PtZnGa [Pnma] was studied in r2SCAN meta-GGA, where its mass per unit volume equals 11.99 g cm⁻³, its energy above the convex hull of competing phases equals 18 meV atom⁻¹, its cohesion energy equals 3.88 eV/atom and its density of states at the Fermi level equals 0.23 per eV per atom.
Within PBE+D3(BJ), a nanosheet of TaWSe4 [Cm] (layer number N = 1) is found to have a cleavage energy Ecl of 0.62 J/m^2.
Within r2SCAN+rVV10, NaCuZnTe2 [I-4m2] is found to have a minimum optical vibrational frequency of -6 1/cm and a maximum zone-center phonon frequency with LO-TO splitting of 198 1/cm.
The (110) surface of TiNbRuAl2 [I4mm] (6.5 Å thick layer) was studied in DFT-LDA (remark: doubtful: it includes the strain energy of another functional's geometry), where its surface energy equals 2.12 J/m^2.
Within PBEsol+D3(BJ)+SOC, ordered AlSb0.25As0.75 [P-43m] is found to have a computed smallest direct gap of 0.484 eV.
Cs2CaSiTe4 [I-42m] was studied in r2SCAN+rVV10, where its mass per unit volume equals 4.46 g cm⁻³ and its cohesion energy equals 3.38 eV/atom.
CaGaSiH [P3m1] was studied in DFT (PBEsol), where its elastic stiffness coefficient c44 equals 41.05 GPa, its Hill-averaged Poisson ratio equals 0.195, its polycrystalline longitudinal sound velocity equals 5.849 km s⁻¹, its vt (polycrystal) equals 3.602 km s⁻¹ and its ΘD (elastic) equals 464.8 K.
The (001) surface of TaS2Br2 [P-1] was studied in r2SCAN+rVV10, where its E_vac − E_VBM (semilocal DFT) equals 5.36 eV and its surface electron affinity (semilocal DFT) equals 3.73 eV.
When unstrained In2O3 (Ia-3) is measured, the electron mass is 0.3 m_e (density-of-states). corundum-type In2O3 [R-3c] (-3% uniaxial strain along [0001]) was studied in DFT (PBEsol), where its electron band mass equals 0.16 mₑ.
Within r2SCAN+rVV10, ZrGeTe3Se [Cmc21] is found to have a ΔEf of -0.70 eV/atom.
Within DFT-LDA, RhB [P63/mmc] is found to have an inverse absorption coefficient α⁻¹ at 30.4 nm from time-dependent density functional theory of 12.8 nm, an inverse absorption coefficient α⁻¹ at 58.4 nm from time-dependent density functional theory of 6.0 nm, a 30.4 nm reflectivity calculated with time-dependent DFT of 1.97 % and a 58.4 nm reflectivity calculated with time-dependent DFT of 20.6 %.
DyWN2 [C2/m] was studied in PET-OMat, quasi-harmonic to first order (on a structure that the potential relaxed and DFT didn't), where its orientationally averaged coefficient of linear thermal expansion α at 300 K from a machine-learned interatomic potential equals 5.8 ppm/°C, its mean linear thermal expansion coefficient from 300 to 1000 K predicted by a machine-learning potential equals 6.9 ppm/°C and its Grüneisen γ (300 K, ML potential) equals 1.48.
LaBN2 [Cmc21] was studied in r2SCAN, of the electrons alone, at long wavelengths, where its refr. index equals 2.489 and its n_max − n_min equals 0.140.
Within DFT (PBE), TaZnAl [Imma] is found to have a ΔEf of -0.25 eV/atom.
Within r2SCAN+rVV10, Ta2NS2 [R-3m] is found to have a mass per unit volume of 9.45 g cm⁻³, a cohesion energy of 6.74 eV/atom and a density of states at the Fermi level of 0.213 per eV per atom.
AlB2P2As [I-4m2] was studied in DFT (PBEsol) (remark: doubtful), where its electron band mass equals 0.38 mₑ.
Within r2SCAN+rVV10, InGaS2 [R3m] is found to have a computed Kane energy at the minimum direct band gap of 2.25 eV.
Hf7Ge3O20 [C2] was studied in r2SCAN meta-GGA, where its r2SCAN electronic dielectric constant equals 4.48.
ordered Sc0.5Al0.5N [P3m1] was studied in PBEsol on HSE06 bands + spin-orbit coupling, where its orientation-averaged electron mobility at 300 K equals 84.04 cm2/V·s, its μn (⊥ c, T = 300 K) equals 110.4 cm2/V·s, its μn (∥ c, T = 300 K) equals 31.25 cm2/V·s, its average electron mobility in the strained plane at 300 K equals 110.4 cm2/V·s and its μn (300 K, normal to strain plane) equals 31.25 cm2/V·s.
Experiment gives Rb2PtCl6 (Fm-3m) a formation enthalpy of -1245.6 kJ/mol (298 K). vacancy-ordered double perovskite Rb2PtCl6 was studied in r2SCAN meta-GGA, where its ΔEf equals -1.48 eV/atom.
TiHfCO [P4/mmm] was studied in DFT (PBEsol), where its compression modulus equals 255 GPa.
ordered Mg0.25Zn0.75Se [I-42m] was studied in r2SCAN meta-GGA, where its harmonic average of the effective mass of holes over crystal directions equals 0.345 mₑ.
Within DFT (PBE), CaZn2P2 [P-3m1] is found to have a computed band gap Eg of 0.82 eV.
wurtzite BN (shear strain of +2.25% between the [11-20] and [0001] directions) was studied in WC, where its electron band mass equals 0.41 mₑ.